DFT results

[LDA] C [Fd-3m, cubic], +2.4% strain applied along the [111] axis: lowest optical phonon at the zone centre (negative if imaginary) = 1247 cm⁻¹, mean electronic relative permittivity = 5.811, long-wavelength refractive index (mean over directions) = 2.411, birefringence (extraordinary less ordinary index) = 0.063 [experimental value: unstrained C (diamond, Fd-3m): electronic permittivity 5.7 (from n squared), refractive index 2.4 (visible); unstrained C (graphite, P63/mmc): size of the birefringence 0.5 (single crystal)]
[PBEsol] IrNaS2 [P3m1, trigonal]: lowest optical phonon at the zone centre (negative if imaginary) = 103.8 cm⁻¹
[LDA] delta′-Ti2N [I4_1/amd, tetragonal]: lowest optical phonon at the zone centre (negative if imaginary) = 221.7 cm⁻¹
[r²SCAN] Si7C [Pmm2, orthorhombic]: lowest optical phonon at the zone centre (negative if imaginary) = 138.6 cm⁻¹
[PBEsol] AlInCdTe4 [I-4, tetragonal]: lowest optical phonon at the zone centre (negative if imaginary) = 48.51 cm⁻¹
[HSE06] Sn2NbCa3O9 [P-3m1, trigonal] (remark: doubtful: the run may have ended in a false, metastable or unconverged electronic or spin state): lowest optical phonon at the zone centre (negative if imaginary) = -194.3 cm⁻¹
[PBEsol] 2H-CuAlO2 [P63/mmc]: lowest optical phonon at the zone centre (negative if imaginary) = 72.46 cm⁻¹, mean lattice thermal conductivity at 300 K = 59.46 W/(m K), lattice thermal conductivity across the c axis at 300 K = 52.45 W/(m K), lattice thermal conductivity along the c axis at 300 K = 73.48 W/(m K), mean lattice thermal conductivity at 300 K with a single isotope of each element = 60.27 W/(m K) [experimental value: CuAlO2 (delafossite, R-3m): thermal conductivity 3.5 W/(m K) (298 K)]
[PBEsol] Cs2RbIrO6 [Fm-3m]: lowest optical phonon at the zone centre (negative if imaginary) = 25.38 cm⁻¹
[r2SCAN+D3(BJ)] 2H-WSe2, (0001) plane strained biaxially by +0.75%: lowest optical phonon at the zone centre (negative if imaginary) = 22.41 cm⁻¹
[PET-OMat-S (machine-learned potential)] NiPdO2 [R-3m, rhombohedral]: lowest optical phonon at the zone centre (negative if imaginary) = 151.1 cm⁻¹
[HSE06] AuPdSrSi2 [I-4m2, tetragonal], -1.2% strain applied along the [110] axis: lowest optical phonon at the zone centre (negative if imaginary) = 62.57 cm⁻¹
[PET-OMAD-S (machine-learned potential)] In4N2AsSb [Pmm2, orthorhombic]: lowest optical phonon at the zone centre (negative if imaginary) = 48.80 cm⁻¹
[PBEsol] Ni2Sr2Si5Ge [Amm2, orthorhombic], at 6 GPa: lowest optical phonon at the zone centre (negative if imaginary) = 115.9 cm⁻¹
[HSE06] HgCu2Zr [Fm-3m, cubic], constrained to the ZrCu2Zn lattice: lowest optical phonon at the zone centre (negative if imaginary) = 150.2 cm⁻¹
[rVV10] 1T-TaSe2, +0.8% strain applied along the [11-20] axis: lowest optical phonon at the zone centre (negative if imaginary) = 136.6 cm⁻¹
[PBEsol] SrSF6 [C2/m, monoclinic]: lowest optical phonon at the zone centre (negative if imaginary) = -116.6 cm⁻¹, mean electronic relative permittivity = 2.369, long-wavelength refractive index (mean over directions) = 1.539
[PET-OMAD-S (machine-learned potential)] VTaCSi [P-3m1, trigonal]: lowest optical phonon at the zone centre (negative if imaginary) = 104.7 cm⁻¹